Simulation summary

formula & symmetry & case & method & remark & result \\
\hline
Pb2SnCdTe4 & R-3m & - & SevenNet-0 (machine-learned potential) & - & elastic modulus C44 21.45 GPa; Poisson's ratio (Voigt–Reuss–Hill average) 0.322; longitudinal acoustic velocity (polycrystalline average) 2.919 km/s; polycrystalline transverse sound velocity 1.494 km/s; Debye temperature (elastic) 155.4 K \\
Pt2BiSb & P-6m2 & (11-20) surface & r2SCAN+rVV10 & - & work function φ 4.57 eV \\
L10 manganese aluminum & - & - & r2SCAN & - & 3d-projected electron count per Mn site in the occupied bands 5.8; mean energy of the filled manganese 3d states measured from the Fermi level -2.39 eV; 3p-projected electron count per Al site in the occupied bands 2.5; mean energy of the filled aluminum 3p states measured from the Fermi level -3.68 eV \\
V2WNb2 & R-3m & - & MACE-MPA-0 (machine-learned potential) & without LO-TO splitting & highest-frequency Γ mode without LO–TO splitting 242 cm-1 \\
Au4Al & P213 & - & r2SCAN & - & Fermi-level density of states 0.28 per eV per atom \\
B2 nickel titanium & Pm-3m & - & r2SCAN & - & optical dielectric constant (real part, 633 nm) 5.1; dielectric loss factor ε″ at 633 nm wavelength 5.2 \\
Nd2(C3H2O6)3·6H2O & R32 & - & r2SCAN and r2SCAN+rVV10 & signs depend on the cell's orientation & electrooptic constant r11 -1.15 pm/V; electrooptic constant r41 -0.33 pm/V \\
Mg2Cd2Te3Se & C2 & - & G0W0 with spin-orbit coupling & - & theoretical band-gap energy 2.62 eV \\
FeZnPb2O6 & R3 & - & vdW-DF-cx & - & total magnetic moment per atom 0.41 Bohr magnetons per atom \\
Pm-3m PrMg(100) on P43212 Cu2S(101) & - & - & r2SCAN+rVV10 & this method failed a lab check: work of separation & W_sep 2.53 J/m² \\
Tl(0001)/SrMoO4(001) & - & - & r2SCAN+rVV10 & - & interfacial distance 2.80 angstrom \\
YPd2Sn & Fm-3m & - & LDA & - & minimum optical phonon frequency ω_min at the Γ point (imaginary modes negative) 67.96 cm-1 \\
C13H12O6 & P2_1 & - & r2SCAN+rVV10 & - & atomic volume 8.8 A^3/atom \\
SrPb4S5 & Immm & - & HSE06 & - & theoretical band-gap energy 1.49 eV \\
SrMg2Al2N4 & Cm & for T = 600 K & r2SCAN & - & median mean free path of heat carriers 8.3 nm; median group velocity of heat-carrying phonons 3.6 km/s; median lifetime of the phonons responsible for heat conduction 2.9 ps \\
Na5PbO5 & C2/m & - & HSE06 & - & theoretical single-spin-channel band gap 2.65 eV \\